RhSb<sub>2</sub> in Pnnm by r2SCAN meta-GGA → mean Bader basin volume (Rh) 19.0 Å³, mean Bader basin volume (Sb) 23.9 Å³
BaPdP<sub>2</sub>O<sub>7</sub> in Pnma by r2SCAN meta-GGA → mean Bader basin volume (Ba) 25.4 Å³, mean Bader basin volume (Pd) 16.3 Å³, mean Bader basin volume (P) 2.8 Å³, mean Bader basin volume (O) 16.0 Å³
CsRbAl2I8 in R-3 by r2SCAN+rVV10 → mean Bader basin volume (Cs) 43.0 Å³, mean Bader basin volume (Rb) 31.4 Å³, mean Bader basin volume (Al) 6.7 Å³, mean Bader basin volume (I) 56.7 Å³
Ba<sub>3</sub>CaLa<sub>2</sub>Te<sub>6</sub> in C2/m by r2SCAN+rVV10 → mean Bader basin volume (Ba) 29.3 Å³, mean Bader basin volume (Ca) 15.3 Å³, mean Bader basin volume (La) 25.0 Å³, mean Bader basin volume (Te) 49.4 Å³
Cs<sub>2</sub>CaH<sub>2</sub>F<sub>2</sub> in I4/mmm by r2SCAN meta-GGA → mean Bader basin volume (Cs) 38.3 Å³, mean Bader basin volume (Ca) 12.5 Å³, mean Bader basin volume (H) 17.8 Å³, mean Bader basin volume (F) 16.1 Å³
Pd<sub>4</sub>PtIn<sub>5</sub> in P4/mmm by r2SCAN meta-GGA → mean Bader basin volume (Pd) 18.5 Å³, mean Bader basin volume (Pt) 20.9 Å³, mean Bader basin volume (In) 16.0 Å³
La<sub>2</sub>Pt<sub>4</sub>BiSb<sub>3</sub> in P-4m2 by r2SCAN meta-GGA → mean Bader basin volume (La) 23.3 Å³, mean Bader basin volume (Pt) 24.7 Å³, mean Bader basin volume (Bi) 23.5 Å³, mean Bader basin volume (Sb) 22.1 Å³
U<sub>5</sub>O<sub>12</sub>Cl in Pmma by r2SCAN+U → mean Bader basin volume (U) 15.4 Å³, mean Bader basin volume (O) 15.5 Å³, mean Bader basin volume (Cl) 28.0 Å³
W2Ru5AlB2 in P4/mbm by r2SCAN meta-GGA → mean Bader basin volume (W) 13.9 Å³, mean Bader basin volume (Ru) 15.6 Å³, mean Bader basin volume (Al) 4.7 Å³, mean Bader basin volume (B) 6.5 Å³
AgS in Cmcm by r2SCAN meta-GGA → mean Bader basin volume (Ag) 21.1 Å³, mean Bader basin volume (S) 22.8 Å³
Fe<sub>3</sub>TiSb<sub>2</sub>(PO<sub>4</sub>)<sub>6</sub> in P1 by r2SCAN+U → mean Bader basin volume (Fe) 8.5 Å³, mean Bader basin volume (Ti) 6.7 Å³, mean Bader basin volume (Sb) 20.0 Å³, mean Bader basin volume (P) 2.9 Å³, mean Bader basin volume (O) 15.8 Å³
SrIn<sub>2</sub>Sn<sub>3</sub> in C2/c by r2SCAN meta-GGA → mean Bader basin volume (Sr) 20.1 Å³, mean Bader basin volume (In) 28.4 Å³, mean Bader basin volume (Sn) 31.3 Å³
GaS<sub>2</sub> in P-1 by r2SCAN+rVV10 → mean Bader basin volume (Ga) 12.6 Å³, mean Bader basin volume (S) 27.0 Å³
BaMo3Se3 in P63/m by r2SCAN meta-GGA → mean Bader basin volume (Ba) 26.6 Å³, mean Bader basin volume (Mo) 14.9 Å³, mean Bader basin volume (Se) 29.2 Å³
CuIrS<sub>2</sub> in R-3m by r2SCAN meta-GGA → mean Bader basin volume (Cu) 20.3 Å³, mean Bader basin volume (Ir) 15.8 Å³, mean Bader basin volume (S) 18.7 Å³
AgCuS in Pnma by r2SCAN meta-GGA → mean Bader basin volume (Ag) 19.4 Å³, mean Bader basin volume (Cu) 13.4 Å³, mean Bader basin volume (S) 20.6 Å³